r2SCAN predicts that VCoRuAl (space group F-43m, cubic) (remark: metallic, and in good metals electrons carry most of the heat) has a bulk modulus divided by modulus of rigidity of 2.13, a compressional wave velocity of 6.74 km/s, a transverse elastic wave velocity vt of 3.62 km/s, a mean acoustic wave velocity of 4.04 km/s, a θ_Debye of 518 K and a κ_min of 1.4 W m⁻¹ K⁻¹.
r2SCAN+rVV10 predicts that defect chalcopyrite ZnIn2Se4 has an in-plane (ab) electron effective mass of 0.14 m₀ and an electron effective mass along [001] of 0.18 m₀.
r2SCAN gives La3RhPd (space group P-1, triclinic) a La 5d PDOS at EF (states/eV/La atom) of 1.01, a La 4f PDOS at EF (states/eV/La atom) of 0.088, a Rh 4d PDOS at EF (states/eV/Rh atom) of 0.20 and a Pd 4d PDOS at EF (states/eV/Pd atom) of 0.12.
r2SCAN predicts that Ti2MnRh (space group P4/mmm, tetragonal) has a relative increase in electrical resistivity with temperature at room temperature of 0.40 % per K, an electrical resistivity at 77 K of 1.1 μΩ cm, a 8 nm wire resistivity at room temperature along the best of three axes of 42 μΩ cm, a current-weighted electron mean free path at room temperature of 34 nm, a Drude momentum relaxation time at room temperature of 59 fs and a Wiedemann–Franz electronic thermal conductivity at room temperature of 65 W m⁻¹ K⁻¹.